Simulation summary

Formula & Functional & Remark & Electron barrier height [eV] & Hole barrier height [eV] \\
\hline
TaNi2/4H-SiC (000-1) stack & r²SCAN with HSE06 band edges & this method failed its lab check & 1.47 & 1.67 \\
Pnma HfSi(210) on Pnna GeAsSe(001) & r²SCAN+rVV10 with HSE06 band edges & this method failed a lab check: a barrier's change between two metals on one substrate & 1.25 & 1.02 \\